With DFT (r2SCAN), we obtain for K2Ba2Ta3O10 in I4/mmm, #139 a density of 7.31 g/cc, a cohesive energy E_c of 6.42 eV/atom and a total density of states (TDOS) at E_F of 0.23 per eV per atom.
With r2SCAN+rVV10, we obtain for AcBiPo in I4/mmm, #139 a density of 9.82 g/cc, a cohesive energy E_c of 4.20 eV/atom and a total density of states (TDOS) at E_F of 0.226 per eV per atom.
Calculations on KOsO4Cl in F-43m, #216 with r2SCAN+rVV10 yield a density of 4.43 g/cc, a decomposition energy ΔE_d (compound minus competing phases) of 37 meV/atom and a cohesive energy E_c of 4.52 eV/atom.
With r2SCAN+U, we obtain for CaCoSi2O6 pyroxene a density of 3.75 g/cc and a decomposition energy ΔE_d (compound minus competing phases) of -10 meV/atom.
With r2SCAN+rVV10, we obtain for Ga4SnTe4Se in R3m a density of 5.38 g/cc, a decomposition energy ΔE_d (compound minus competing phases) of 46 meV/atom and a cohesive energy E_c of 3.23 eV/atom.
Calculations on CsZnFeTe3 in Pmm2, #25 with r2SCAN+rVV10 yield a density of 5.37 g/cc, a decomposition energy ΔE_d (compound minus competing phases) of 101 meV/atom, a cohesive energy E_c of 3.01 eV/atom and a total density of states (TDOS) at E_F of 0.28 per eV per atom.
With DFT (r2SCAN), we obtain for KAgO2 in Pmmm, #47 a density of 4.75 g/cc, a decomposition energy ΔE_d (compound minus competing phases) of -46 meV/atom and a cohesive energy E_c of 3.13 eV/atom.
Calculations on (N2H4)(Se2Br2)2 in P-1, #2 with DFT (r2SCAN) yield a density of 3.42 g/cc, a decomposition energy ΔE_d (compound minus competing phases) of 174 meV/atom and a cohesive energy E_c of 2.57 eV/atom.
Calculations on TaOs2B in Cmcm with DFT (r2SCAN) yield a density of 18.60 g/cc, a decomposition energy ΔE_d (compound minus competing phases) of 130 meV/atom, a cohesive energy E_c of 7.93 eV/atom and a total density of states (TDOS) at E_F of 0.70 per eV per atom.
With DFT (r2SCAN), we obtain for BaCd2Tl2 in I4/mmm, #139 a density of 8.46 g/cc, a decomposition energy ΔE_d (compound minus competing phases) of 6 meV/atom, a cohesive energy E_c of 2.01 eV/atom and a total density of states (TDOS) at E_F of 0.39 per eV per atom.
With r2SCAN+rVV10, we obtain for Cs2PdCl4 in P4/mmm, #123 a density of 3.39 g/cc, a decomposition energy ΔE_d (compound minus competing phases) of 1 meV/atom and a cohesive energy E_c of 3.30 eV/atom. As measured, it has a density of 3.39 g/cm³ (tetragonal).
Calculations on NiTa2S6 in C2/m, #12 with DFT (r2SCAN) yield a density of 5.63 g/cc, a decomposition energy ΔE_d (compound minus competing phases) of -7 meV/atom and a cohesive energy E_c of 5.23 eV/atom.
With DFT (r2SCAN), we obtain for BaCuScSe3 in Cmcm a density of 5.53 g/cc, a decomposition energy ΔE_d (compound minus competing phases) of -56 meV/atom and a cohesive energy E_c of 4.66 eV/atom.
Calculations on Cs2TlAgF6 in Fm-3m, #225 with DFT (r2SCAN) yield a density of 5.98 g/cc, a decomposition energy ΔE_d (compound minus competing phases) of -25 meV/atom and a cohesive energy E_c of 3.48 eV/atom.
With DFT (r2SCAN), we obtain for TiVAl6 in P4/mmm, #123 a density of 3.60 g/cc, a decomposition energy ΔE_d (compound minus competing phases) of 8 meV/atom, a cohesive energy E_c of 4.24 eV/atom and a total density of states (TDOS) at E_F of 0.32 per eV per atom.
With DFT (PBEsol), we obtain for In4SbP3 in P-43m a density of 5.074 g/cc, an average nearest-neighbor distance of 2.597 Å, a unit cell dimension a of 6.042 Å, a mean P–neighbor distance (4 nearest neighbors) of 2.577 Å and a mean Sb–neighbor distance (4 nearest neighbors) of 2.743 Å.
With r2SCAN+rVV10, we obtain for Cs3MnS4 in P-6, #174 a density of 3.49 g/cc, a decomposition energy ΔE_d (compound minus competing phases) of 78 meV/atom and a cohesive energy E_c of 3.39 eV/atom.
Calculations on BaAg2S2 in P-3m1, #164 with r2SCAN+rVV10 yield a density of 5.86 g/cc, a decomposition energy ΔE_d (compound minus competing phases) of 10 meV/atom and a cohesive energy E_c of 4.00 eV/atom.
With DFT (r2SCAN), we obtain for Li4SnS4 in P42/nmc, #137 a density of 2.43 g/cc, a decomposition energy ΔE_d (compound minus competing phases) of 18 meV/atom and a cohesive energy E_c of 3.57 eV/atom. Experiment gives Li4SnS4 (orthorhombic, Pnma) a density of 2.6 g/cm³ (100 K, X-ray density).
Calculations on TlF in Pbcm, #57 with DFT (PBE) yield a density of 7.13 g/cc, a decomposition energy ΔE_d (compound minus competing phases) of -303 meV/atom and a cohesive energy E_c of 3.31 eV/atom. In the lab, it shows a density of 8.23 g/cm³ (277 K) and a cohesive energy of 582 kJ/mol, or 3.02 eV per atom (heats of formation).
Calculations on Hg5P2Cl4 in I-4, #82 with r2SCAN+rVV10 yield a density of 6.21 g/cc, a decomposition energy ΔE_d (compound minus competing phases) of 68 meV/atom and a cohesive energy E_c of 1.96 eV/atom.
With DFT (r2SCAN), we obtain for RbTiCuAs2 in I-4m2, #119 a density of 4.77 g/cc, a decomposition energy ΔE_d (compound minus competing phases) of -106 meV/atom and a cohesive energy E_c of 3.77 eV/atom.
With DFT (r2SCAN), we obtain for SrThAs2 in I41/amd a density of 6.65 g/cc, a decomposition energy ΔE_d (compound minus competing phases) of 33 meV/atom and a cohesive energy E_c of 4.95 eV/atom.
With DFT (PBEsol), we obtain for zinc-blende GaN in F-43m a density of 6.116 g/cc, an average nearest-neighbor distance of 1.947 Å, a unit cell dimension a of 4.497 Å and an average nearest-neighbor distance at the 4-coordinate N site of 1.947 Å. Experimentally, it has a density of 6.02 g/cm³ (zinc blende, 300 K, X-ray density) and a = 4.503 Å (zinc blende, grown on cubic substrate).